Calculated properties

DFT (PBEsol) predicts that Hf5GaSn3 [#193] has a unit cell volume (Z = 2) of 364.1 Å³ and a volume per atom of 20.23 Å³.

r2SCAN meta-GGA predicts that Fe2Co13 [#2] has a unit cell volume (15 atoms) of 164.2 Å³.